First-principles data

Crystal & Space group & Case & Functional & Result \\
\hline
MgTi2N3 & Immm, No. 71 & - & r2SCAN & imaginary part of the interband dielectric function averaged over 800–2500 nm 4.0; volume-normalized absorption cross-section of a small spherical particle in water, averaged over λ = 700–1350 nm 18.8 μm² per μm³; volume-normalized absorption cross-section of a small spherical particle in water, averaged over λ = 400–700 nm 10.3 μm² per μm³ \\
InNp2F8 & C2/m, No. 12 & - & HSE06 & calculated bandgap energy 0.28 eV \\
Bi4Ta2O11 & P-1, No. 2 & - & r2SCAN & magnetization M 0.00 μ_B/atom \\
ScRh3 & Pm-3m & on the lattice of TaRh3 & rVV10 & lowest ω_opt(Γ) (< 0 if imaginary) 157.1 1/cm \\
Ni8B3C & P422, No. 89 & -1.2% (110) biaxial strain & MS-B86bl & electronic density of states near the Fermi level (within about 0.4 eV) 0.618 states/eV per atom \\
C14H20N2O & P-1, No. 2 & - & r²SCAN+rVV10 & elastic constant C11 19.5 GPa; elastic constant C12 11.1 GPa; elastic constant C13 7.8 GPa; elastic constant C22 25.6 GPa; elastic constant C23 9.4 GPa; elastic constant C33 17.3 GPa \\
MgAg12Al3 & P4/mmm & - & r2SCAN & reflectance dip wavelength 430 nm; dip reflectance 53 % \\
NaRaSc(BO3)2 & R-3, No. 148 & - & r²SCAN + spin-orbit coupling & spin-splitting energy ΔE (VB) 0.00 meV; α (VB spin splitting) 0.00 eV Å; CB spin splitting 0.00 meV; spin-splitting coefficient α for conduction electrons 0.00 eV Å \\
Li2MnSiS4 & I-4, No. 82 & - & r2SCAN & Bader volume averaged over Li sites 3.7 Å^3; Bader volume averaged over Mn sites 14.2 Å^3; Bader volume averaged over Si sites 5.8 Å^3; Bader volume averaged over S sites 33.2 Å^3 \\
CuCrSbO6 & P4_2nm, No. 102 & for T = 600 K & r²SCAN+U & 50% thermal conductivity accumulation frequency 93 1/cm; 90% thermal conductivity accumulation frequency 242 1/cm \\
KIr(PO4)2 & C2/m & - & r²SCAN shifted to the HSE06 gap & calculated absorption onset relative to the band gap 0.01 eV; direct absorption onset at α = 10 μm⁻¹ 1.60 eV; ideal solar cell efficiency for a 0.5 μm thick absorber with direct absorption only 31.1 % \\
Zn0.938Ni0.062O & P63mc & random alloy & HSE06 & calculated bandgap energy 2.15 eV \\
CuMnSnTe3 & P2_1/m, No. 11 & - & r²SCAN+rVV10 & spontaneous magnetization 0.31 T; spin polarisation P(E_F) 56 % \\
Zr3ZnGa3 & C2/m, No. 12 & - & r2SCAN & mean atomic volume 18.3 A^3/atom \\
Li3VO4 & Pmn21 & at 300 K & r2SCAN & percentage ratio of third-order to harmonic forces under classical thermal sampling 18; four-phonon percentage of the total scattering rate of heat-carrying phonons 7; wave-like tunneling share of κ_L in percent 3 \\
Hf3Co2 & Immm, No. 71 & - & r2SCAN & principal EFG component V_zz at the Co site -1.64 ×10²¹ V/m²; asymmetry parameter of the electric field gradient at Co 0.88; size of the Co NMR quadrupolar coupling C_Q 16.6 MHz; highest pure quadrupole resonance frequency of cobalt 3.27 MHz \\